## ScC2 (P6/mmm)
PBEsol results
unit cell volume (3 atoms): 24.50 Å³